Simulation summary

C6H12N2O7Te in P-1
functional: r2SCAN+rVV10
effective mass mn* for electrons 15° away from the a axis: 1.1 m0
effective electron mass along a direction 15° from [010]: 1.6 m0

BaPbSi2O6 in Cmcm
functional: DFT (r2SCAN)
electron effective mass along [100]: 0.64 m0
conduction-band effective mass along c: 0.76 m0
me*[010]: 2.0 m0

Cu2C5NH4SBr in Pc
functional: DFT (r2SCAN)
electron m* at 2° relative to the c axis: 2.0 m0
me*[010]: 2.1 m0
effective mass of electrons at an angle of 2° to the normal of the (100) plane: 3.7 m0

CdPtF6 in P-31c
functional: DFT (r2SCAN)
electron eff. mass (ab plane): 2.4 m0
conduction-band effective mass along c: 1.3 m0